Computed values

Q: What does r²SCAN+rVV10 give for Sr₅Bi₂O₂(1 0 2) (P4/mmm, No. 123) (terminated by a half-occupied layer of Sr, with Sr and Sr beneath)?
A: The surface energy per unit area is 0.79 J m-2.

Task: estimate the r2SCAN result for Ni₂CrS₄(1 1 0) (Imma, No. 74).
Answer: surface energy per unit area 0.68 J m-2

Q: What does r²SCAN+rVV10 give for LaNb₇O₁₂(1 1 1) (P2₁/c, No. 14) (remark: may be polar)?
A: The surface energy per unit area is 1.72 J m-2.

Task: estimate the r2SCAN result for the (201) surface of La2MgCu2 (P4/mbm) (ending in Cu over La).
Answer: surface energy per unit area 0.88 J m-2

Task: estimate the r2SCAN result for the (111) surface of Hf3NbO (Pm-3m) (ending in half a plane of O over Hf3Nb).
Answer: surface energy per unit area 2.02 J m-2

Task: estimate the LDA result for Pb₄SnTe₅(1 1 0) (I4/mmm, No. 139) (film 9.6 angstroms in thickness) (remark: doubtful: it includes the strain energy of another functional's geometry).
Answer: surface energy per unit area 0.33 J m-2

Q: What does r2SCAN give for the (10-10) surface of silver subfluoride (Ag₂F) (Ag-terminated, with F beneath)?
A: The surface energy per unit area is 0.77 J m-2.

Q: What does r2SCAN give for BaAlGe(10-11) (P-6m2, No. 187)?
A: The surface energy per unit area is 0.59 J m-2.

Q: What does PBEsol give for Ca₂Ag(1 1 0) (Pnma, No. 62) (film 7.1 angstroms in thickness)?
A: The surface energy per unit area is 0.72 J m-2.

Q: What does r2SCAN give for MgSiAsP(0 1 0) (Cc, No. 9) (P-terminated, with Si beneath)?
A: The surface energy per unit area is 0.81 J m-2.

Task: estimate the r2SCAN result for Rb₃BaNi₂Ir₂O₁₂(02-21) (R3m, No. 160).
Answer: surface energy per unit area 0.57 J m-2

Q: What does r2SCAN give for the (01-12) surface of LaSc(PO4)2 (P-3m1) (ending in 2 O over O)?
A: The surface energy per unit area is 0.85 J m-2.

Q: What does r²SCAN+U give for Nb₃V₃O₈(1 0 -1) (P2/m, No. 10)?
A: The surface energy per unit area is 1.46 J m-2.

Task: estimate the r2SCAN result for the (110) surface of Ti3AuAl2 (P4/mmm) (6.0 Å film).
Answer: surface energy per unit area 1.79 J m-2

Q: What does PBEsol give for Hf₂CoAu(0 1 0) (P2₁/m, No. 11) (film 8.3 angstroms in thickness)?
A: The surface energy per unit area is 2.10 J m-2.

Q: What does PBEsol give for the (010) surface of Y8Si11 (Imm2)?
A: The surface energy per unit area is 1.25 J m-2.

Q: What does r2SCAN give for FeAlTiO₅(0 2 3) (Cmc2₁, No. 36) (remark: may be polar)?
A: The surface energy per unit area is 1.02 J m-2.

Task: estimate the r²SCAN+rVV10 result for CoCu₂Al(0 1 0) (C2/m, No. 12) (film 5.4 angstroms in thickness) (remark: doubtful: it includes the strain energy of another functional's geometry).
Answer: surface energy per unit area 2.22 J m-2

Task: estimate the r2SCAN result for the (110) surface of chalcopyrite CuGaSe2 (I-42d).
Answer: surface energy per unit area 0.42 J m-2

Task: estimate the r2SCAN result for TaGaSn(0 0 1) (P4/nmm, No. 129).
Answer: surface energy per unit area 0.59 J m-2

Task: estimate the r2SCAN result for the (0001) surface of CoPt (R-3m).
Answer: surface energy per unit area 1.02 J m-2

Q: What does HISS give for the (010) surface of Sc2ZrCoCu2Al3 (Amm2) (5.7 Å film) (remark: doubtful: it includes the strain energy of another functional's geometry)?
A: The surface energy per unit area is 1.61 J m-2.

Q: What does r²SCAN+rVV10 give for CIF₃(1 1 1) (Cmce, No. 64)?
A: The surface energy per unit area is 0.09 J m-2.

Task: estimate the LDA result for delta-TiH₂(1 1 1) (Fm-3m, No. 225) (film 12.6 angstroms in thickness) (remark: doubtful: it includes the strain energy of another functional's geometry).
Answer: surface energy per unit area 1.77 J m-2

Task: estimate the vdW-DF result for the (100) surface of ScPd7Ga2 (I4/mmm) (4.0 Å film) (remark: doubtful: it includes the strain energy of another functional's geometry).
Answer: surface energy per unit area 1.25 J m-2

Task: estimate the r2SCAN result for Sc₄HfN₄(0001) (R-3m, No. 166).
Answer: surface energy per unit area 1.61 J m-2

Q: What does r2SCAN give for the (211) surface of Hg2SiOF6 (Fd-3m)?
A: The surface energy per unit area is 0.46 J m-2.

Q: What does PBEsol give for Ir₂Zn₂B(1 0 0) (P4/mbm, No. 127) (film 5.7 angstroms in thickness)?
A: The surface energy per unit area is 2.48 J m-2.

Task: estimate the PBEsol result for TiGe₂O₆(1 0 0) (C2/c, No. 15).
Answer: surface energy per unit area 0.58 J m-2

Q: What does r²SCAN+rVV10 give for YScTe₃(0 0 1) (P2₁/m, No. 11) (Te-terminated, with Y beneath)?
A: The surface energy per unit area is 0.72 J m-2.

Task: estimate the r2SCAN result for K₂Mo₂O₇(0 1 0) (P-1, No. 2) (terminated by 2 O, with K beneath).
Answer: surface energy per unit area 0.43 J m-2

Q: What does r2SCAN give for IrB(1 0 3) (I4₁md, No. 109)?
A: The surface energy per unit area is 1.83 J m-2.